When Sc3MgIn4 in P4/mmm is calculated with DFT (r2SCAN), the incompressibility is 68 GPa.

We ran r2SCAN+rVV10 on monolayer YOI stacked on monolayer ZrS3 and found that its interlayer binding energy per unit area is 13.1 meV/Å², its interlayer separation is 3.61 Å and its interface dipole barrier is -0.0222 eV.